Computed values

LiYbPd<sub>2</sub>Sn<sub>4</sub> (No. 38) was studied in r2SCAN, where its imaginary part of the interband dielectric function at 0.5 eV equals 81, its imaginary part of the interband dielectric function at 0.75 eV equals 44, its imaginary part of the interband dielectric function at 1 eV equals 30, its imaginary part of the interband dielectric function at 1.25 eV equals 21, its imaginary part of the interband dielectric function at 1.5 eV equals 18 and its imaginary part of the interband dielectric function at 2 eV equals 18. Within r2SCAN, MgP<sub>2</sub> (No. 64) is found to have a square root of the per-axis mean-square displacement (MSD) of Mg at 0 K of 0.062 angstrom and a square root of the per-axis mean-square displacement (MSD) of P at 0 K of 0.051 angstrom.